At the DFT (LDA) level, α-strontium metasilicate [C2/c] shows a unit cell volume (60 atoms) of 852.0 Å³ and a volume per atom of 14.20 Å³.